Crystal & Symmetry & Functional & Bandgap calculated using HSE06 with SOC [eV] & VB-edge spin splitting Δ$_v$ from HSE06 [meV] & HSE06 k-linear spin-splitting coefficient at the VBM [eV Å] & HSE06 Rashba fraction of the VBM spin texture [%] & Uniaxial share of the spin texture around the valence band maximum, calculated with HSE06 [%] & HSE06 overall share of valence-band-edge spins along a single axis [%] & lab value \\
\hline
Bi2GeO5 & Cmc21 & HSE06 with spin-orbit coupling & 3.59 & 0.000 & 0.11 & 73 & 94 & 94 & Bi2GeO5 (orthorhombic, Cmc21): optical gap = 3.35 eV (powder, nanostructure, from absorption edge near 370 nm, nanosheet microflowers, UV-vis diffuse reflectance) \\